Calculated properties

monoclinic CaNb2S6 [No. 12] | PET-OMat-S (machine-learned potential) | unit cell volume (18 atoms): 450.4 Å³ | volume per atom: 25.02 Å³
SrAu2CuSn [I-4m2] | r2SCAN+SOC | cell volume: 223.4 Å³ | number of formula units Z: 2 | volume per atom: 22.34 Å³
orthorhombic LaPt [No. 63] | vdW-DF2 | cell volume V: 226.4 Å³ | number of atoms in the cell: 8
monoclinic RuOsP8 [No. 4] | r2SCAN | unit cell volume (20 atoms): 315.2 Å³
tetragonal LiBaP [No. 129] | PBEsol | unit cell volume: 141.8 Å³ | number of formula units Z: 2
K3PdRh3O8 [R-3m] | r2SCAN | unit cell volume (hexagonal axes, Z = 3): 599.0 Å³
monoclinic Cs2ScInO4 [No. 10] | SevenNet-l3i5 (machine-learned potential) | volume of the unit cell (8 atoms): 136.2 Å³
tetragonal PbSi3 [No. 115] | r2SCAN+rVV10 | cell volume V (Z = 1): 96.56 Å³ | volume per atom: 24.14 Å³